DFT results

Q: What does r²SCAN give for ScRh3Zn2 (P-3m1)?
A: The formation energy is -0.70 eV per atom.

Q: What does r2SCAN+rVV10 give for C18H18GeSn (P-1)?
A: The formation energy is 0.07 eV per atom.

Q: What does r²SCAN give for CsNa2CuO2 (Pnnm)?
A: The formation energy is -1.21 eV per atom.

Q: What does SevenNet-0 (machine-learned potential) give for MgZnSe2 (Pmn21)?
A: The formation energy is -0.95 eV per atom.

Task: estimate the r²SCAN result for Ca3Zn4In2 (C2/m).
Answer: formation energy -0.40 eV per atom

Q: What does PET-OMat-S (machine-learned potential) give for Nb2W2TiC5 (P3m1)?
A: The formation energy is -0.18 eV per atom.

Q: What does r2SCAN+rVV10 give for Cs3TbF6 (Fm-3m)?
A: The formation energy is -3.56 eV per atom.

Task: estimate the GGA-PBEsol result for an ultrathin sheet of Sn2HfS6.
Answer: formation energy -0.78 eV per atom

Q: What does r²SCAN give for YAgZn10 (Pmmm)?
A: The formation energy is -0.14 eV per atom.

Q: What does r2SCAN+U give for SrCaCuO2Cl2 (I4mm)?
A: The formation energy is -2.39 eV per atom.

Q: What does GGA-PBEsol give for Ag2Ge4Sb5As (Cm)?
A: The formation energy is 0.13 eV per atom.

Q: What does r2SCAN+rVV10 give for Tl3Si26 (P-3m1)?
A: The formation energy is 0.04 eV per atom.

Task: estimate the r²SCAN result for Ti3Co5 (Cmmm).
Answer: formation energy -0.28 eV per atom

Q: What does r²SCAN give for Ba2BN2H (R-3m)?
A: The formation energy is -1.06 eV per atom.

Q: What does LDA give for Ca2Zn2Al (Immm) (remark: doubtful: it includes the strain energy of another functional's geometry)?
A: The formation energy is -0.31 eV per atom.

Q: What does MACE-MPA-0 (machine-learned potential) give for TiMo2Al (F-43m)?
A: The formation energy is -0.18 eV per atom.